Pd2NaTe3 (R3m) by r2SCAN → cell volume V (hexagonal axes, 18 atoms) 444.4 Å³
NiZr2Sc (Cmcm) by r2SCAN → conventional cell volume (Z = 4) 318.2 Å³
2H-TaLiSe2 by SevenNet-0 (machine-learned potential) → volume of the unit cell 147.8 Å³, number of atoms in the cell 8, volume per atom 18.48 Å³
γ-GeTe (Pnma) by r²SCAN+rVV10 → unit cell volume 214.0 Å³, number of formula units Z 4